formula	symmetry	method	result
Ba$_{2}$SrAu$_{6}$	P6/mmm	r2SCAN	unit cell volume 247.2 Å³; number of atoms in the cell 9; volume per atom 27.47 Å³
rucklidgeite (PbBi2Te4)	R-3m	LDA	unit cell volume (hexagonal axes, Z = 3) 690.5 Å³
RhZn$_{3}$Sb$_{3}$	C2/m	r2SCAN+rVV10	unit cell volume 1194 Å³; number of atoms in the cell 56
Mg3NiO4	Cmmm	PET-OMat-S (machine-learned potential)	unit cell volume (Z = 2) 152.9 Å³; volume per atom 9.555 Å³
Y$_{12}$Co$_{6}$Ag	Im$\bar{3}$	r2SCAN	unit cell volume 913.5 Å³; number of atoms in the cell 38
C15 LuIr$_{2}$	-	vdW-DF-cx	unit cell volume 411.6 Å³; number of formula units Z 8; volume per atom 17.15 Å³
K2Mn2STeSe	Cm	PBEsol	unit cell volume 394.4 Å³; number of formula units Z 2
WNbS4	P-6m2	GFN1-xTB (tight binding)	unit cell volume 100.7 Å³; number of atoms in the cell 6
BaMgSb$_{2}$	I4/mmm	r2SCAN+rVV10	unit cell volume (Z = 4) 512.8 Å³
As$_{3}$O$_{4}$I	P4/mmm	PBEsol	unit cell volume 115.9 Å³; number of formula units Z 1; volume per atom 14.49 Å³
CaCoRhGe$_{2}$	I$\bar{4}$m2	r2SCAN	unit cell volume (Z = 2) 170.0 Å³
Zr$_{2}$TlPbN	P3m1	r2SCAN	unit cell volume 106.8 Å³; number of formula units Z 1